{"compound": "Gd3Y13O24", "space_group": "P1", "method": "r2SCAN and HSE06", "remark": "signs depend on the cell's orientation", "piezoelectric charge coefficient d11 [pC/N]": 0.1, "piezoelectric charge coefficient d12 [pC/N]": 0.0, "piezoelectric charge coefficient d13 [pC/N]": 0.0, "piezoelectric charge coefficient d14 [pC/N]": 0.0, "piezoelectric charge coefficient d15 [pC/N]": -0.1, "piezoelectric charge coefficient d16 [pC/N]": 0.1}
{"compound": "rhombohedral Ba3Tm4O9", "space_group": "#155", "method": "r²SCAN", "remark": "signs depend on the cell's orientation", "piezoelectric charge coefficient d11 [pC/N]": 0.4}
{"compound": "Er2Cu2O5", "space_group": "Pna21", "method": "r2SCAN and HSE06", "remark": "signs depend on the cell's orientation", "piezoelectric charge coefficient d15 [pC/N]": 0.0, "piezoelectric charge coefficient d24 [pC/N]": -0.1, "piezoelectric charge coefficient d31 [pC/N]": 0.7, "piezoelectric charge coefficient d32 [pC/N]": 0.1, "piezoelectric charge coefficient d33 [pC/N]": 0.0}
{"compound": "tetragonal SnGe2Si", "space_group": "#122", "method": "r²SCAN", "remark": "signs depend on the cell's orientation", "piezoelectric charge coefficient d14 [pC/N]": 0.0, "piezoelectric charge coefficient d36 [pC/N]": -0.6}
{"compound": "monoclinic CdZnTeSe", "space_group": "#9", "method": "r2SCAN+rVV10 and r2SCAN", "remark": "signs depend on the cell's orientation", "piezoelectric charge coefficient d31 [pC/N]": -1.4, "piezoelectric charge coefficient d32 [pC/N]": 1.5, "piezoelectric charge coefficient d33 [pC/N]": -0.1, "piezoelectric charge coefficient d35 [pC/N]": 0.7}
{"compound": "Cu6TaVSe8", "space_group": "P-4m2", "method": "r²SCAN", "remark": "signs depend on the cell's orientation", "piezoelectric charge coefficient d15 [pC/N]": -5.9, "piezoelectric charge coefficient d31 [pC/N]": -3.0}
{"compound": "brownmillerite-type Sr2Fe2O5", "space_group": "#46", "method": "r2SCAN+U and HSE06", "remark": "signs depend on the cell's orientation", "piezoelectric charge coefficient d15 [pC/N]": -7.7, "piezoelectric charge coefficient d24 [pC/N]": -1.1, "piezoelectric charge coefficient d31 [pC/N]": -5.7, "piezoelectric charge coefficient d32 [pC/N]": 1.2, "piezoelectric charge coefficient d33 [pC/N]": 3.5}
{"compound": "Ca2CuRh3O8", "space_group": "Cm", "method": "PBEsol+U", "remark": "signs depend on the cell's orientation", "piezoelectric charge coefficient d31 [pC/N]": 6.2, "piezoelectric charge coefficient d32 [pC/N]": -1.5, "piezoelectric charge coefficient d33 [pC/N]": -1.6, "piezoelectric charge coefficient d35 [pC/N]": 25.4}
{"compound": "orthorhombic LaSi3N5", "space_group": "#19", "method": "r²SCAN", "remark": "signs depend on the cell's orientation", "piezoelectric charge coefficient d14 [pC/N]": 4.8, "piezoelectric charge coefficient d25 [pC/N]": 3.7, "piezoelectric charge coefficient d36 [pC/N]": 2.2}
{"compound": "monoclinic CuAl5Se8", "space_group": "#5", "method": "r²SCAN", "remark": "signs depend on the cell's orientation", "piezoelectric charge coefficient d34 [pC/N]": -1.7, "piezoelectric charge coefficient d36 [pC/N]": 0.2}
{"compound": "tetragonal Zn2SnSiP4", "space_group": "#82", "method": "r²SCAN", "remark": "signs depend on the cell's orientation", "piezoelectric charge coefficient d14 [pC/N]": -0.1, "piezoelectric charge coefficient d15 [pC/N]": -0.2, "piezoelectric charge coefficient d31 [pC/N]": -0.5, "piezoelectric charge coefficient d36 [pC/N]": 0.4}
{"compound": "CuMgRhF6", "space_group": "P42nm", "method": "r²SCAN", "remark": "signs depend on the cell's orientation", "piezoelectric charge coefficient d15 [pC/N]": -18.2, "piezoelectric charge coefficient d31 [pC/N]": -2.1, "piezoelectric charge coefficient d33 [pC/N]": 5.3}
{"compound": "triclinic BaSi7P10", "space_group": "#1", "method": "r²SCAN", "remark": "signs depend on the cell's orientation", "piezoelectric charge coefficient d31 [pC/N]": 0.1, "piezoelectric charge coefficient d32 [pC/N]": 1.7, "piezoelectric charge coefficient d33 [pC/N]": -2.6, "piezoelectric charge coefficient d34 [pC/N]": -2.2, "piezoelectric charge coefficient d35 [pC/N]": -2.2, "piezoelectric charge coefficient d36 [pC/N]": -2.8}
{"compound": "tetragonal LiPN2", "space_group": "#122", "method": "r²SCAN", "remark": "signs depend on the cell's orientation", "piezoelectric charge coefficient d14 [pC/N]": 1.2, "piezoelectric charge coefficient d36 [pC/N]": 9.5}
{"compound": "rhombohedral BaGa2As2O7", "space_group": "#155", "method": "r²SCAN", "remark": "signs depend on the cell's orientation", "piezoelectric charge coefficient d11 [pC/N]": -3.6, "piezoelectric charge coefficient d14 [pC/N]": -0.6}
{"compound": "cubic TiPtSi", "space_group": "#216", "method": "r²SCAN", "remark": "signs depend on the cell's orientation", "piezoelectric charge coefficient d14 [pC/N]": 3.0}
{"compound": "orthorhombic BaCuTe2O7", "space_group": "#40", "method": "r2SCAN and HSE06", "remark": "signs depend on the cell's orientation", "piezoelectric charge coefficient d15 [pC/N]": 0.1, "piezoelectric charge coefficient d24 [pC/N]": -4.0, "piezoelectric charge coefficient d31 [pC/N]": 0.2, "piezoelectric charge coefficient d32 [pC/N]": -1.6, "piezoelectric charge coefficient d33 [pC/N]": -2.7}
{"compound": "half-Heusler TiCoAs", "space_group": "#216", "method": "r²SCAN", "remark": "signs depend on the cell's orientation", "piezoelectric charge coefficient d14 [pC/N]": -6.5}
{"compound": "Gd2WO6", "space_group": "P212121", "method": "r2SCAN and HSE06", "remark": "signs depend on the cell's orientation", "piezoelectric charge coefficient d14 [pC/N]": 2.5, "piezoelectric charge coefficient d25 [pC/N]": 11.4, "piezoelectric charge coefficient d36 [pC/N]": -1.9}
{"compound": "cubic In3AlAs4", "space_group": "#215", "method": "r2SCAN+rVV10 and r2SCAN", "remark": "signs depend on the cell's orientation", "piezoelectric charge coefficient d14 [pC/N]": -1.1}
{"compound": "tetragonal Cu2GaAlS4", "space_group": "#82", "method": "r²SCAN", "remark": "signs depend on the cell's orientation", "piezoelectric charge coefficient d14 [pC/N]": 2.2, "piezoelectric charge coefficient d15 [pC/N]": 0.6, "piezoelectric charge coefficient d31 [pC/N]": 0.5, "piezoelectric charge coefficient d36 [pC/N]": 2.1}
{"compound": "rhombohedral MnTi(SO4)3", "space_group": "#161", "method": "r2SCAN+U and HSE06", "remark": "signs depend on the cell's orientation", "piezoelectric charge coefficient d15 [pC/N]": -1.0, "piezoelectric charge coefficient d22 [pC/N]": 3.2, "piezoelectric charge coefficient d31 [pC/N]": -0.6, "piezoelectric charge coefficient d33 [pC/N]": 0.0}
{"compound": "monoclinic Cu2MgSiTe3S", "space_group": "#8", "method": "r2SCAN+rVV10 and r2SCAN", "remark": "signs depend on the cell's orientation", "piezoelectric charge coefficient d11 [pC/N]": -0.8, "piezoelectric charge coefficient d12 [pC/N]": 0.0, "piezoelectric charge coefficient d13 [pC/N]": 0.5, "piezoelectric charge coefficient d15 [pC/N]": -0.7, "piezoelectric charge coefficient d24 [pC/N]": 4.2, "piezoelectric charge coefficient d26 [pC/N]": 4.1}
{"compound": "Sr4BiPO", "space_group": "I4mm", "method": "r2SCAN+rVV10 and r2SCAN", "remark": "signs depend on the cell's orientation", "piezoelectric charge coefficient d15 [pC/N]": -3.2, "piezoelectric charge coefficient d31 [pC/N]": -2.1, "piezoelectric charge coefficient d33 [pC/N]": 7.4}
{"compound": "cubic Li4Al3Ge3O12Cl", "space_group": "#218", "method": "r²SCAN", "remark": "signs depend on the cell's orientation", "piezoelectric charge coefficient d14 [pC/N]": 5.1}
{"compound": "orthorhombic TlSrVO4", "space_group": "#19", "method": "r²SCAN", "remark": "signs depend on the cell's orientation", "piezoelectric charge coefficient d14 [pC/N]": 2.3, "piezoelectric charge coefficient d25 [pC/N]": 0.7, "piezoelectric charge coefficient d36 [pC/N]": 6.2}
{"compound": "orthorhombic CsBiNb2O7", "space_group": "#26", "method": "r²SCAN", "remark": "signs depend on the cell's orientation", "piezoelectric charge coefficient d15 [pC/N]": 1.8, "piezoelectric charge coefficient d24 [pC/N]": 34.0, "piezoelectric charge coefficient d31 [pC/N]": -6.1, "piezoelectric charge coefficient d32 [pC/N]": 6.9, "piezoelectric charge coefficient d33 [pC/N]": 12.5}
{"compound": "orthorhombic NaH2PO4·H2O", "space_group": "#33", "method": "r²SCAN", "remark": "signs depend on the cell's orientation", "piezoelectric charge coefficient d15 [pC/N]": -0.5, "piezoelectric charge coefficient d24 [pC/N]": -3.7, "piezoelectric charge coefficient d31 [pC/N]": 1.3, "piezoelectric charge coefficient d32 [pC/N]": -0.7, "piezoelectric charge coefficient d33 [pC/N]": -3.9}
{"compound": "triclinic ZnGa2Se3S", "space_group": "#1", "method": "r²SCAN", "remark": "signs depend on the cell's orientation", "piezoelectric charge coefficient d11 [pC/N]": -0.3, "piezoelectric charge coefficient d12 [pC/N]": 0.1, "piezoelectric charge coefficient d13 [pC/N]": 0.1, "piezoelectric charge coefficient d14 [pC/N]": -1.5, "piezoelectric charge coefficient d15 [pC/N]": -1.1, "piezoelectric charge coefficient d16 [pC/N]": 0.1}
{"compound": "Sn3GeSe4", "space_group": "Pm", "method": "r2SCAN+rVV10 and r2SCAN", "remark": "signs depend on the cell's orientation", "piezoelectric charge coefficient d11 [pC/N]": 13.9, "piezoelectric charge coefficient d12 [pC/N]": -3.7, "piezoelectric charge coefficient d13 [pC/N]": -3.7, "piezoelectric charge coefficient d15 [pC/N]": -2.5, "piezoelectric charge coefficient d24 [pC/N]": -1.2, "piezoelectric charge coefficient d26 [pC/N]": 7.4}
{"compound": "monoclinic aluminum selenide", "space_group": "#9", "method": "r²SCAN", "remark": "signs depend on the cell's orientation", "piezoelectric charge coefficient d31 [pC/N]": -0.4, "piezoelectric charge coefficient d32 [pC/N]": -1.9, "piezoelectric charge coefficient d33 [pC/N]": -0.6, "piezoelectric charge coefficient d35 [pC/N]": -3.9}
{"compound": "Ba4As2O", "space_group": "I4mm", "method": "r2SCAN+rVV10 and r2SCAN", "remark": "signs depend on the cell's orientation", "piezoelectric charge coefficient d15 [pC/N]": 32.1, "piezoelectric charge coefficient d31 [pC/N]": -7.7, "piezoelectric charge coefficient d33 [pC/N]": 17.9}